First-principles data

| Compound | Space group | Functional | B_AFQMC [GPa] | AFQMC equilibrium volume [Å³ per atom] |
|---|---|---|---|---|
| AgAl₃As₂Se₂ | P4̄m2 | AFQMC on the volume (with the RPA's size correction and r²SCAN's curve) | 68.4 | 23.66 |